* Ag2Te3 (R-3m): r²SCAN+rVV10 DOS at the Fermi level (SOC included) 0.57 per eV per atom
* Sc3I7Br (P3m1): r²SCAN+rVV10 DOS at the Fermi level (SOC included) 0.38 per eV per atom
* Nb14FeIr (P4/mmm): r²SCAN DOS at the Fermi level (SOC included) 0.82 per eV per atom, binding energy per atom relative to free atoms (SOC included) 6.35 eV/atom
* Pt5As2 (C2/c): r²SCAN DOS at the Fermi level (SOC included) 0.43 per eV per atom